Computed values

B11 TiAu, uniaxial [001] strain of +1.6% | PET-OMat-S (machine-learned potential) | wavenumber of the lowest-lying optical phonon at the Brillouin zone centre (negative if imaginary): 92.09 cm^-1
Pd2CuAl3 (space group P4/mmm) | PET-OMat-S (machine-learned potential) | wavenumber of the lowest-lying optical phonon at the Brillouin zone centre (negative if imaginary): 83.19 cm^-1
Ni3PdPt4Pb4 (space group I4mm) | PET-OMat-S (machine-learned potential) | wavenumber of the lowest-lying optical phonon at the Brillouin zone centre (negative if imaginary): 38.16 cm^-1
MgCdHgZnS4 (space group Pm) | r2SCAN meta-GGA | wavenumber of the lowest-lying optical phonon at the Brillouin zone centre (negative if imaginary): 31.99 cm^-1
Ba2BiNbO6 (space group C2/m), uniaxial [001] strain of +1.6% | DFT (PBEsol) | wavenumber of the lowest-lying optical phonon at the Brillouin zone centre (negative if imaginary): 62.69 cm^-1 | mean electronic dielectric constant ε∞: 6.085 | directionally averaged long-wavelength refractive index: 2.467
CaIrSn3 (space group I4mm) | DFT (PBEsol) | wavenumber of the lowest-lying optical phonon at the Brillouin zone centre (negative if imaginary): 46.68 cm^-1
ZrTaNb (space group I4mm) | HSE06 hybrid DFT | wavenumber of the lowest-lying optical phonon at the Brillouin zone centre (negative if imaginary): 127.0 cm^-1
CaAl2S4 (space group I422) | SG4 | wavenumber of the lowest-lying optical phonon at the Brillouin zone centre (negative if imaginary): 76.03 cm^-1 | mean electronic dielectric constant ε∞: 5.324 | directionally averaged long-wavelength refractive index: 2.307 | extraordinary minus ordinary refractive index: 0.134
CrTaF6 (space group Fm-3m) | DFT (PBEsol) | wavenumber of the lowest-lying optical phonon at the Brillouin zone centre (negative if imaginary): -47.53 cm^-1
cubic perovskite CsCdCl3 | r2SCAN meta-GGA | wavenumber of the lowest-lying optical phonon at the Brillouin zone centre (negative if imaginary): 48.68 cm^-1
Cd3HgS4 (space group R3m) | HSE06 hybrid DFT | wavenumber of the lowest-lying optical phonon at the Brillouin zone centre (negative if imaginary): 27.27 cm^-1
HfZr5Al3N3 (space group Cm), cell parameters taken from HfZr5Ga3N3 | DFT (PBEsol) | wavenumber of the lowest-lying optical phonon at the Brillouin zone centre (negative if imaginary): 105.0 cm^-1
Co3Al2Ge (space group Cmmm) | r2SCAN meta-GGA | wavenumber of the lowest-lying optical phonon at the Brillouin zone centre (negative if imaginary): 137.6 cm^-1
NbRuRhCu (space group Pmmm), cell parameters taken from NbRuNiCu | DFT (PBEsol) | wavenumber of the lowest-lying optical phonon at the Brillouin zone centre (negative if imaginary): 167.3 cm^-1 | λ: 0.354 | electron mean free path (EMFP) at 300 K: 4.977 nm
NaVNiAs2 (space group I-4m2) | r2SCAN meta-GGA | wavenumber of the lowest-lying optical phonon at the Brillouin zone centre (negative if imaginary): 104.5 cm^-1
HfO2 (space group Pa-3), cell parameters taken from RuO2 | DFT (PBEsol) | wavenumber of the lowest-lying optical phonon at the Brillouin zone centre (negative if imaginary): -245.5 cm^-1
SrNiZnGa (space group R3m) | MACE-MPA-0 (machine-learned potential) | wavenumber of the lowest-lying optical phonon at the Brillouin zone centre (negative if imaginary): 57.85 cm^-1
Mg3Zn3S2Se4 (space group Cm), on the lattice of Cd3Zn3S2Se4 | r2SCAN meta-GGA | wavenumber of the lowest-lying optical phonon at the Brillouin zone centre (negative if imaginary): 57.19 cm^-1 | mean electronic dielectric constant ε∞: 4.989 | directionally averaged long-wavelength refractive index: 2.234
LaZrSbO6 (space group P312) | r2SCAN meta-GGA | wavenumber of the lowest-lying optical phonon at the Brillouin zone centre (negative if imaginary): 95.82 cm^-1 | mean electronic dielectric constant ε∞: 3.887 | directionally averaged long-wavelength refractive index: 1.972 | extraordinary minus ordinary refractive index: -0.137
Ga3P2Sb (space group P-4m2) | DFT (PBEsol) | wavenumber of the lowest-lying optical phonon at the Brillouin zone centre (negative if imaginary): 40.49 cm^-1
ScW2Si2 (space group P4/mbm) | DFT (PBEsol) | wavenumber of the lowest-lying optical phonon at the Brillouin zone centre (negative if imaginary): 75.57 cm^-1
TaMo5 (space group C2/m) | PET-MAD-S 1.6 (machine-learned potential) | wavenumber of the lowest-lying optical phonon at the Brillouin zone centre (negative if imaginary): 126.9 cm^-1
CdCN2 (space group R-3m) | r²SCAN+D3(BJ) | wavenumber of the lowest-lying optical phonon at the Brillouin zone centre (negative if imaginary): 201.2 cm^-1 | mean electronic dielectric constant ε∞: 4.152 | directionally averaged long-wavelength refractive index: 2.038 | extraordinary minus ordinary refractive index: 0.652
PbHgSTe (space group Cm) | PET-MAD-S 1.6 (machine-learned potential) | wavenumber of the lowest-lying optical phonon at the Brillouin zone centre (negative if imaginary): -55.42 cm^-1
FePt5 (space group Cmmm) | DFT (PBEsol) | wavenumber of the lowest-lying optical phonon at the Brillouin zone centre (negative if imaginary): 99.16 cm^-1
BaMoSe4 (space group I4_1/a) | DFT (PBEsol) | wavenumber of the lowest-lying optical phonon at the Brillouin zone centre (negative if imaginary): -30.04 cm^-1
Mg4Al3GaAs4O4 (space group P1) | DFT (PBEsol) | wavenumber of the lowest-lying optical phonon at the Brillouin zone centre (negative if imaginary): 70.28 cm^-1
LaIn2Al (space group P4/mmm) | PET-OMAD-S (machine-learned potential) | wavenumber of the lowest-lying optical phonon at the Brillouin zone centre (negative if imaginary): 80.84 cm^-1
SrCoGa (space group P4/nmm) | MACE-MPA-0 (machine-learned potential) | wavenumber of the lowest-lying optical phonon at the Brillouin zone centre (negative if imaginary): 72.58 cm^-1
2H β-GaSe | r²SCAN+D3(BJ) (remark: doubtful: the differences between the cells may be largely numerical noise or rounding) | wavenumber of the lowest-lying optical phonon at the Brillouin zone centre (negative if imaginary): 28.22 cm^-1
TiCuAl4 (space group I4/mmm) | EAM (force field) | wavenumber of the lowest-lying optical phonon at the Brillouin zone centre (negative if imaginary): -115.9 cm^-1
HfAlSi (space group P3212) | N12 | wavenumber of the lowest-lying optical phonon at the Brillouin zone centre (negative if imaginary): 75.36 cm^-1